First-principles data

## amorphous Ga26Ge25Se49
r2SCAN+rVV10 results
remark: a learned potential made the glass
average Born dynamical charge of gallium: 2.48 e
average Born dynamical charge of germanium: 1.42 e
average Born dynamical charge of selenium: -2.04 e

## non-crystalline Si₀.₈₅Ca₀.₁₅O₁.₈₅
r2SCAN+rVV10 results
remark: a learned potential made the glass
average Born dynamical charge of calcium: 2.32 e
average Born dynamical charge of oxygen: -1.65 e
average Born dynamical charge of silicon: 3.20 e

## non-crystalline Si₀.₁₂Se₀.₈₈
r2SCAN+rVV10 results
remark: a learned potential made the glass
average Born dynamical charge of selenium: -0.31 e
average Born dynamical charge of silicon: 2.27 e

## non-crystalline silicon boron oxynitride (B/(Si+B) = 0.31, N/(N+O) = 0.15)
r2SCAN+rVV10 results
remark: a learned potential made the glass; the cells have voids
average Born dynamical charge of boron: 2.08 e
average Born dynamical charge of nitrogen: -1.86 e
average Born dynamical charge of oxygen: -1.61 e
average Born dynamical charge of silicon: 3.17 e

## non-crystalline Si₀.₆₉P₀.₂₁Sr₀.₁O₂.₀₀₅
r2SCAN+rVV10 results
remark: a learned potential made the glass; the cells have voids
average Born dynamical charge of oxygen: -1.60 e
average Born dynamical charge of phosphorus: 3.39 e
average Born dynamical charge of silicon: 3.24 e
average Born dynamical charge of strontium: 2.46 e

## non-crystalline HfZrOx (Hf:Zr = 85:15)
r2SCAN+rVV10 results
remark: a learned potential made the glass
average Born dynamical charge of hafnium: 5.05 e
average Born dynamical charge of oxygen: -2.53 e
average Born dynamical charge of zirconium: 5.10 e

## non-crystalline In₀.₆₉Sn₀.₁₉W₀.₀₇Mg₀.₀₅O₁.₆₇₅
r2SCAN+rVV10 results
remark: a learned potential made the glass
average Born dynamical charge of indium: 3.31 e
average Born dynamical charge of magnesium: 2.14 e
average Born dynamical charge of oxygen: -2.11 e
average Born dynamical charge of tin: 3.95 e
average Born dynamical charge of tungsten: 5.64 e

## amorphous Ge30Sb21Se26S23
r2SCAN+rVV10 results
remark: a learned potential made the glass
average Born dynamical charge of germanium: 2.13 e
average Born dynamical charge of sulfur: -2.18 e
average Born dynamical charge of antimony: 1.72 e
average Born dynamical charge of selenium: -1.96 e